Computed values

We ran r²SCAN+rVV10 with HSE06 band edges on a strontium self-interstitial in B1 SrS (growth conditions giving the lowest defect formation energy) (remark: further charges may be stable) and found that its formation energy at the VBM for charge state +2 is -1.36 eV and its formation energy at the VBM for charge state +1 is 1.82 eV.